First-principles data

- Na2BaInF8 (space group P2/m): r²SCAN computed band gap Eg 0.82 eV
- WIrCuAl3 (space group P2/m): SevenNet-0 (machine-learned potential) (remark: doubtful: it relaxed to a cell whose proportions differ from the given one's by over 8%) V/N 17.2 Å³/atom
- O9Pb3TiZr2 (space group P3m1, no. 156): r²SCAN elastic stiffness constant C11 232 GPa, elastic stiffness constant C12 113 GPa, elastic stiffness constant C13 72.2 GPa, elastic stiffness constant C33 197 GPa, elastic stiffness constant C44 18.1 GPa, elastic stiffness constant C14 14.5 GPa
- Ga5In (space group Cmmm, no. 65): r²SCAN elastic stiffness constant C44 15.7 GPa, elastic stiffness constant C55 1.7 GPa, elastic stiffness constant C66 -0.5 GPa
- Ca3SSe2 (space group P-3m1, no. 164), temp. 600 K: r2SCAN+rVV10 frequency at which the normalised accumulated lattice thermal conductivity for 100 nm crystallites reaches 50% 92 cm⁻¹, frequency at which the normalised accumulated lattice thermal conductivity for 100 nm crystallites reaches 90% 165 cm⁻¹
- GeSeTh (space group I4/mmm, no. 139), electrons in the conduction band: r2SCAN+SOC (remark: The undoped crystal's own electrons and holes change the coefficient by 10 μV/K or more up to 10²¹ per cm³ at 300 K, up to 10²¹ at 600 K and up to 10²¹ at 900 K, and the second set's often at heavier doping and lower temperature too. Those values, of which some even have their sign reversed, hang on the overlap, and on giving electrons and holes the same relaxation time. r2SCAN can close a real gap) S at carrier concentration 1e+18 cm⁻³ and T = 600 K 56 μV K⁻¹, S at carrier concentration 1e+19 cm⁻³ and T = 600 K 56 μV K⁻¹, S at carrier concentration 1e+20 cm⁻³ and T = 600 K 53 μV K⁻¹, S at carrier concentration 1e+21 cm⁻³ and T = 600 K -48 μV K⁻¹
- Cu2V (space group Immm, no. 71): PET-OMat-S (machine-learned potential) formation enthalpy 0.12 eV per atom
- SrCoRhGe2 (space group I-4m2): r²SCAN 3d-projected electron count per Co site in the occupied bands 8.0, occupied Co 3d band centre relative to EF -1.75 eV, 4d-projected electron count per Rh site in the occupied bands 8.4, occupied Rh 4d band centre relative to EF -3.11 eV, 4s-projected electron count per Ge site in the occupied bands 1.5, occupied Ge 4s band centre relative to EF -9.07 eV
- Al5As5InSb (space group Cm, no. 8), V_Al^{0} (site 4 of 5), 36-site supercell, all Δμ = 0 relative to the elemental phases: DFT-LDA (remark: doubtful: it includes the strain energy of another functional's geometry) formation energy 3.16 eV
- Ni6SbW (space group Pmm2, no. 25): r²SCAN N_5d(EF) of W in states/(eV·W atom) 1.05, N_3d(EF) of Ni in states/(eV·Ni atom) 0.56, N_5s(EF) of Sb in states/(eV·Sb atom) 0.047, N_5p(EF) of Sb in states/(eV·Sb atom) 0.21
- NbO4Ta (space group C2/m, no. 12): HSE computed band gap Eg 0.83 eV
- Pt5Ta (space group Cmmm, no. 65): r2SCAN-L average DOS within approximately ±0.2 eV of the Fermi level 0.746 states/eV per atom
- MgI2·8H2O (space group Cmce): r2SCAN+rVV10 electric field gradient Vzz at Mg -0.73 ×10²¹ V/m², EFG asymmetry (Mg) 0.71, magnitude of e²qQ/h at the Mg site 3.53 MHz, frequency of the uppermost Mg NQR line 0.980 MHz, electric field gradient Vzz at I 7.28 ×10²¹ V/m², EFG asymmetry (I) 0.02
- CaCl2IRb (space group P4/mmm, no. 123): r2SCAN+rVV10 electric field gradient Vzz at Rb 1.64 ×10²¹ V/m², EFG asymmetry (Rb) 0.00, magnitude of e²qQ/h at the Rb site 5.28 MHz, frequency of the uppermost Rb NQR line 2.64 MHz, electric field gradient Vzz at Ca 2.65 ×10²¹ V/m², EFG asymmetry (Ca) 0.00
- F2NaSe2 (space group C2/m, no. 12): r²SCAN D_calc 3.933 g cm⁻³, ⟨dNN⟩ 2.179 Å, a-axis length 6.818 Å, lattice constant b 3.314 Å, lattice parameter c 8.775 Å, β (conventional cell) 111.2 °
- Cu2NbSn4Zr (space group P4mm, no. 99): r²SCAN interband ε2 at 3 eV 19, interband ε2 at 5 eV 12